First-principles data

InB5O8(OH)2 [C2, No. 5], holes by r2SCAN+SOC (remark: The holes are so heavy that they may hop rather than move in bands, which the calculation assumes) => maximum PF/τ at 300 K 12 ×10¹⁰ W/(m K² s), maximum PF/τ at 600 K 14 ×10¹⁰ W/(m K² s), maximum PF/τ at 900 K 15 ×10¹⁰ W/(m K² s)
Ca2OTe [P4/nmm, No. 129], electrons by r2SCAN+SOC => maximum PF/τ at 300 K 3.4 ×10¹⁰ W/(m K² s), maximum PF/τ at 600 K 9.4 ×10¹⁰ W/(m K² s), maximum PF/τ at 900 K 16 ×10¹⁰ W/(m K² s)
Ba3W2O9 [R-3m, No. 166], holes by r2SCAN+SOC => maximum PF/τ at 300 K 22 ×10¹⁰ W/(m K² s), maximum PF/τ at 600 K 31 ×10¹⁰ W/(m K² s), maximum PF/τ at 900 K 35 ×10¹⁰ W/(m K² s)
ordered Sr0.25Ca0.75HfO3 [Pm, No. 6], electrons by r2SCAN+SOC => maximum PF/τ at 300 K 8.0 ×10¹⁰ W/(m K² s), maximum PF/τ at 600 K 29 ×10¹⁰ W/(m K² s), maximum PF/τ at 900 K 52 ×10¹⁰ W/(m K² s)
barium hydroxide [P21/c, No. 14], electrons by HSE06+SOC => maximum PF/τ at 300 K 2.7 ×10¹⁰ W/(m K² s), maximum PF/τ at 600 K 7.3 ×10¹⁰ W/(m K² s), maximum PF/τ at 900 K 13 ×10¹⁰ W/(m K² s)
oldhamite (calcium sulphide), electrons by HSE06+SOC => maximum PF/τ at 300 K 11 ×10¹⁰ W/(m K² s), maximum PF/τ at 600 K 29 ×10¹⁰ W/(m K² s), maximum PF/τ at 900 K 53 ×10¹⁰ W/(m K² s)
Pb3Zr2TiO9 [Cm, No. 8], holes by r2SCAN+SOC => maximum power factor per unit relaxation time (PF/τ) for Seebeck magnitudes ≥ 100 μV/K at 300 K 10 ×10¹⁰ W/(m K² s)
alpha-NaFeO2-type SrHfN2, holes by HSE06+SOC => maximum PF/τ at 300 K 5.7 ×10¹⁰ W/(m K² s), maximum PF/τ at 600 K 25 ×10¹⁰ W/(m K² s), maximum PF/τ at 900 K 57 ×10¹⁰ W/(m K² s)
CaCl2·2H2O [Pbcn, No. 60], electrons by HSE06+SOC => maximum PF/τ at 300 K 2.8 ×10¹⁰ W/(m K² s), maximum PF/τ at 600 K 7.8 ×10¹⁰ W/(m K² s), maximum PF/τ at 900 K 14 ×10¹⁰ W/(m K² s)
BaTa2O3(AsO4)2 [R-3m, No. 166], electrons by HSE06+SOC => maximum power factor per unit relaxation time (PF/τ) for Seebeck magnitudes ≥ 100 μV/K at 600 K 10 ×10¹⁰ W/(m K² s)
Na2MgPb [P63/mmc, No. 194], holes by r2SCAN+SOC (remark: The undoped crystal's own electrons and holes change the coefficient by 10 μV/K or more up to 10²⁰ per cm³ at 300 K, up to 10²⁰ at 600 K and up to 10²⁰ at 900 K, and the second set's often at heavier doping and lower temperature too. Those values, of which some even have their sign reversed, hang on the overlap, and on giving electrons and holes the same relaxation time. r2SCAN can close a real gap. HSE06 gives these bands no gap) => maximum PF/τ at 300 K 1.7 ×10¹⁰ W/(m K² s), maximum PF/τ at 600 K 6.1 ×10¹⁰ W/(m K² s), maximum PF/τ at 900 K 12 ×10¹⁰ W/(m K² s)
BaAgVS4 [P21/m, No. 11], electrons by r2SCAN+SOC (remark: The undoped crystal's own electrons and holes change the coefficient by 10 μV/K or more up to 10¹⁸ per cm³ at 900 K, and the second set's often at heavier doping and lower temperature too. Those values hang on the gap, and on giving electrons and holes the same relaxation time. r2SCAN usually makes a gap too narrow) => maximum power factor per unit relaxation time (PF/τ) for Seebeck magnitudes ≥ 100 μV/K at 300 K 6.6 ×10¹⁰ W/(m K² s)
MgSiO3 [Pbcn], holes by r2SCAN+SOC => maximum PF/τ at 300 K 8.1 ×10¹⁰ W/(m K² s), maximum PF/τ at 600 K 11 ×10¹⁰ W/(m K² s), maximum PF/τ at 900 K 11 ×10¹⁰ W/(m K² s)
La2AgP2O [C2/m, No. 12], electrons by r2SCAN+SOC (remark: The undoped crystal's own electrons and holes change the coefficient by 10 μV/K or more up to 10¹⁹ per cm³ at 600 K and up to 10²⁰ at 900 K, and the second set's often at heavier doping and lower temperature too. Those values, of which some even have their sign reversed, hang on the gap, and on giving electrons and holes the same relaxation time. r2SCAN usually makes a gap too narrow. HSE06 gives these bands a gap of 0.57 eV) => maximum PF/τ at 300 K 7.0 ×10¹⁰ W/(m K² s), maximum PF/τ at 600 K 15 ×10¹⁰ W/(m K² s), maximum PF/τ at 900 K 21 ×10¹⁰ W/(m K² s)
Tl2SnAs2S6 [P-3, No. 147], electrons by r2SCAN+SOC => maximum power factor per unit relaxation time (PF/τ) for Seebeck magnitudes ≥ 100 μV/K at 300 K 2.5 ×10¹⁰ W/(m K² s), maximum power factor per unit relaxation time (PF/τ) for Seebeck magnitudes ≥ 100 μV/K at 600 K 6.9 ×10¹⁰ W/(m K² s)
YAlTeO6 [P-31c, No. 163], holes by r2SCAN+SOC => maximum PF/τ at 600 K 27 ×10¹⁰ W/(m K² s), maximum PF/τ at 900 K 29 ×10¹⁰ W/(m K² s)
Be2(BO3)(OH) [Pbca], electrons by HSE06+SOC => maximum PF/τ at 300 K 3.2 ×10¹⁰ W/(m K² s), maximum PF/τ at 900 K 18 ×10¹⁰ W/(m K² s)
CaMg3O4 [Cmmm, No. 65], holes by HSE06+SOC => maximum PF/τ at 300 K 13 ×10¹⁰ W/(m K² s), maximum PF/τ at 600 K 37 ×10¹⁰ W/(m K² s), maximum PF/τ at 900 K 57 ×10¹⁰ W/(m K² s)
In3SbS6 [P21/m], electrons by r2SCAN+SOC => maximum PF/τ at 300 K 12 ×10¹⁰ W/(m K² s), maximum PF/τ at 600 K 27 ×10¹⁰ W/(m K² s), maximum PF/τ at 900 K 39 ×10¹⁰ W/(m K² s)
Mo3Se4S2 [P3m1, No. 156], holes by HSE06+SOC => maximum PF/τ at 300 K 8.3 ×10¹⁰ W/(m K² s), maximum PF/τ at 600 K 17 ×10¹⁰ W/(m K² s), maximum PF/τ at 900 K 30 ×10¹⁰ W/(m K² s)
LaNbO3(TeO3) [P-1, No. 2], holes by HSE06+SOC (remark: The holes are so heavy that they may hop rather than move in bands, which the calculation assumes) => maximum PF/τ at 300 K 5.6 ×10¹⁰ W/(m K² s), maximum PF/τ at 600 K 4.4 ×10¹⁰ W/(m K² s), maximum PF/τ at 900 K 4.2 ×10¹⁰ W/(m K² s)
Bi2OS2 [P4/nmm, No. 129], holes by r2SCAN+SOC (remark: The undoped crystal's own electrons and holes change the coefficient by 10 μV/K or more up to 10¹⁸ per cm³ at 600 K and up to 10¹⁹ at 900 K, and the second set's often at heavier doping and lower temperature too. Those values, of which some even have their sign reversed, hang on the gap, and on giving electrons and holes the same relaxation time. r2SCAN usually makes a gap too narrow. HSE06 gives these bands a gap of 0.64 eV) => maximum PF/τ at 300 K 13 ×10¹⁰ W/(m K² s), maximum PF/τ at 600 K 24 ×10¹⁰ W/(m K² s), maximum PF/τ at 900 K 33 ×10¹⁰ W/(m K² s)
ordered Hf0.25Zr0.75S2 [R-3m, No. 166], holes by HSE06+SOC => maximum PF/τ at 300 K 15 ×10¹⁰ W/(m K² s), maximum PF/τ at 600 K 36 ×10¹⁰ W/(m K² s), maximum PF/τ at 900 K 63 ×10¹⁰ W/(m K² s)
diindium tritelluride [Imm2, No. 44], holes by HSE06+SOC => maximum PF/τ at 300 K 8.4 ×10¹⁰ W/(m K² s), maximum PF/τ at 600 K 18 ×10¹⁰ W/(m K² s), maximum PF/τ at 900 K 25 ×10¹⁰ W/(m K² s)
indium tantalate [Cmmm, No. 65], electrons by r2SCAN+SOC => maximum PF/τ at 300 K 3.9 ×10¹⁰ W/(m K² s), maximum PF/τ at 600 K 15 ×10¹⁰ W/(m K² s), maximum PF/τ at 900 K 28 ×10¹⁰ W/(m K² s)
KTlCl4 [I41/a, No. 88], electrons by r2SCAN+SOC => maximum PF/τ at 300 K 3.6 ×10¹⁰ W/(m K² s), maximum PF/τ at 600 K 8.6 ×10¹⁰ W/(m K² s), maximum PF/τ at 900 K 13 ×10¹⁰ W/(m K² s)
TaSeO5 [P1, No. 1], holes by r2SCAN+SOC (remark: The holes are so heavy that they may hop rather than move in bands, which the calculation assumes) => maximum PF/τ at 300 K 7.5 ×10¹⁰ W/(m K² s), maximum PF/τ at 600 K 7.3 ×10¹⁰ W/(m K² s), maximum PF/τ at 900 K 6.6 ×10¹⁰ W/(m K² s)
ZnSiSb2 [I-42d, No. 122], electrons by HSE06+SOC => maximum PF/τ at 300 K 22 ×10¹⁰ W/(m K² s), maximum PF/τ at 600 K 68 ×10¹⁰ W/(m K² s), maximum PF/τ at 900 K 120 ×10¹⁰ W/(m K² s)
Cd3Te2Se [Cc, No. 9], electrons by r2SCAN+SOC => maximum PF/τ at 300 K 1.2 ×10¹⁰ W/(m K² s), maximum PF/τ at 600 K 3.2 ×10¹⁰ W/(m K² s), maximum PF/τ at 900 K 5.7 ×10¹⁰ W/(m K² s)
tin(IV) selenide [Fd-3m, No. 227], electrons by r2SCAN+SOC (remark: The undoped crystal's own electrons and holes change the coefficient by 10 μV/K or more up to 10¹⁸ per cm³ at 600 K and up to 10¹⁹ at 900 K, and the second set's often at heavier doping and lower temperature too. Those values hang on the gap, and on giving electrons and holes the same relaxation time. r2SCAN usually makes a gap too narrow. HSE06 gives these bands a gap of 0.92 eV) => maximum PF/τ at 300 K 8.2 ×10¹⁰ W/(m K² s), maximum PF/τ at 600 K 22 ×10¹⁰ W/(m K² s), maximum PF/τ at 900 K 39 ×10¹⁰ W/(m K² s)
Sr4SbAsO [I4mm], holes by HSE06+SOC => maximum PF/τ at 300 K 5.6 ×10¹⁰ W/(m K² s), maximum PF/τ at 600 K 14 ×10¹⁰ W/(m K² s), maximum PF/τ at 900 K 22 ×10¹⁰ W/(m K² s)
ordered Hg0.25Zn0.75O [Pmn21, No. 31], electrons by HSE06+SOC => maximum PF/τ at 300 K 1.7 ×10¹⁰ W/(m K² s), maximum PF/τ at 600 K 4.7 ×10¹⁰ W/(m K² s), maximum PF/τ at 900 K 8.6 ×10¹⁰ W/(m K² s)